Simulation summary

We ran DFT (PBE) on monoclinic Ta5NbN3 in Cm and found that its cell volume (Z = 2) is 242.9 Å³. We ran DFT (r2SCAN) on cubic MnCoRhGa in F-43m and found that its cell volume (Z = 4) is 208.2 Å³. When CsCl-type TiRu is calculated with DFT (PBEsol), the cell volume is 28.22 Å³ and the number of atoms in the cell is 2. When trigonal FeThI in P-3m1 is calculated with r2SCAN+rVV10, the cell volume is 174.1 Å³, the number of atoms in the cell is 6 and the volume per atom is 29.02 Å³. When monoclinic Ag2InGaO4 in C2/m is calculated with DFT (r2SCAN), the cell volume is 213.3 Å³ and the number of formula units Z is 2. When B2 ZrRu is calculated with DFT-LDA, the cell volume is 33.26 Å³ and the number of formula units Z is 1. We ran DFT (r2SCAN) on monoclinic Zr19Te20 in Pm and found that its cell volume (39 atoms) is 970.3 Å³. When trigonal RbCu3OSe in P3m1 is calculated with hybrid DFT (HSE06), the cell volume is 149.3 Å³, the number of atoms in the cell is 6 and the volume per atom is 24.88 Å³. We ran DFT (PBEsol) on cubic perovskite RbMgF3 in Pm-3m and found that its cell volume is 66.67 Å³ and its number of formula units Z is 1. We ran PET-OMat-S (machine-learned potential) on CaMgGeSe3 in P-6 and found that its cell volume is 157.7 Å³, its number of formula units Z is 1 and its volume per atom is 26.28 Å³. We ran DFT (r2SCAN) on orthorhombic TaW2Mo3P2 in I222 and found that its cell volume is 473.0 Å³ and its number of formula units Z is 4. When rhombohedral In2TeSe in R3m is calculated with DFT-LDA, the cell volume (hexagonal axes, 12 atoms) is 362.5 Å³ and the volume per atom is 30.20 Å³. We ran r2SCAN+D3(BJ) on orthorhombic Li2MgCl4 in Cmmm and found that its cell volume is 264.5 Å³ and its number of atoms in the cell is 14. When MgHg2Se2Te in Imm2 is calculated with hybrid DFT (HSE06), the cell volume is 365.7 Å³ and the number of atoms in the cell is 12. When CaBe2Se3 in Cmc21 is calculated with r2SCAN+rVV10, the cell volume (Z = 4) is 510.7 Å³ and the volume per atom is 21.28 Å³. We ran DFT-LDA on trigonal Al3P2As in P3m1 and found that its cell volume is 125.4 Å³ and its number of atoms in the cell is 6. We ran DFT (r2SCAN) on orthorhombic sodium tetrafluoroborate in Pnma and found that its cell volume (24 atoms) is 267.8 Å³. We ran MS0 on Ca2Hg2SiGe in P-6m2 and found that its cell volume is 144.2 Å³, its number of formula units Z is 1 and its volume per atom is 24.03 Å³. When AlSbO4 in Pnc2 is calculated with DFT (r2SCAN), the cell volume is 120.8 Å³ and the number of formula units Z is 2. We ran DFT (r2SCAN) on PdAu4In in P-1 and found that its cell volume (6 atoms) is 105.2 Å³. We ran SevenNet-l3i5 (machine-learned potential) on orthorhombic HfZr3O8 in Cmmm and found that its cell volume (24 atoms) is 316.3 Å³. We ran DFT-LDA on orthorhombic ZrTi2Pb2Sn2 in Fmmm (remark: doubtful: it relaxed to a cell whose proportions differ from the given one's by over 8%) and found that its cell volume is 585.2 Å³ and its number of atoms in the cell is 28. We ran DFT (PBEsol) on tetragonal LaSiGeNbO8 in I-4m2 and found that its cell volume is 294.7 Å³ and its number of atoms in the cell is 24. When trigonal Rb4WRe2O12 in P-3 is calculated with DFT (r2SCAN), the cell volume (Z = 2) is 745.6 Å³. When orthorhombic cobalt oxyhydroxide in Pmn2_1 is calculated with DFT (r2SCAN), the cell volume (Z = 4) is 108.8 Å³. We ran r2SCAN-L on cubic Li2PtSb in F-43m and found that its cell volume (Z = 4) is 254.2 Å³. We ran DFT (r2SCAN) on tetragonal Au4Pb in I4/m and found that its cell volume (Z = 2) is 198.7 Å³. When trigonal Ta3Ti2Ru7 in P-3m1 is calculated with DFT (PBEsol), the cell volume (Z = 1) is 184.2 Å³. We ran DFT (r2SCAN) on cubic KBaSb in F-43m and found that its cell volume (Z = 4) is 560.9 Å³. When LuNiSi2 in Cmcm is calculated with DFT (r2SCAN), the cell volume (Z = 4) is 247.2 Å³. When La2NiZn3Ga4 in P-4m2 is calculated with DFT (r2SCAN), the cell volume is 189.8 Å³ and the number of atoms in the cell is 10. We ran PBE+D3(BJ) on W2MoNbS8 in P-6m2 and found that its cell volume is 211.5 Å³ and its number of atoms in the cell is 12.